tetragonal CrNi5 (P4/mmm) | WC | net magnetization: 0.35 μB per atom
amorphous In83W11Sn6 oxide | r²SCAN (remark: a learned potential made the glass) | static k value: 17.8